DFT results

Crystal, Symmetry, System, Functional, Result
film of LiPb(11-20) (R-3m) on TiN(100) (Fm-3m), -, -, r²SCAN+rVV10, work of separation 0.924 J/m²; shortest distance across 2.13 Å; contact potential 1.05 eV
Bi2W3O16Te2, "C2/c, no. 15", -, r2SCAN meta-GGA, elastic constant (C46) 20.1 GPa
TaSe2, "R-3m, no. 166", +3% isotropic strain within the (0001) plane, optB88-vdW, "density of states within about 0.2 eV of the Fermi level 0.680 states/eV per atom; mean Fermi velocity 4.102 10⁵ m/s; energy relative to the unstrained cell 18.56 meV/atom; mean in-plane stress, positive in tension 4.003 GPa"
CoCsS2, "Immm, no. 71", -, r2SCAN meta-GGA, longest distance from Co to its first shell of neighbours 2.220 Å
Ni3Mn2P, "R-3m, no. 166", -, r2SCAN meta-GGA, magnetic moment 0.0 μB per atom
HfZrO4, Pc, "Y on Zr's site, an ordered alloy", r2SCAN meta-GGA, transition level above valence band (0/-1) 0.02 eV
VTaHfC2, "R3m, no. 160", "(11-20) face, thickness t = 4.7 Å", PBEsol+DMFT, largest lasting moment of a d shell in the paramagnet 0.145 μB; largest instantaneous moment of a d shell 1.769 μB
MnLaO3, "Pnma, no. 62", "point defect Vac_La (q = 0), periodic cell with 40 atoms", DFT (PBEsol), calculated gap between filled and empty levels 0.000 eV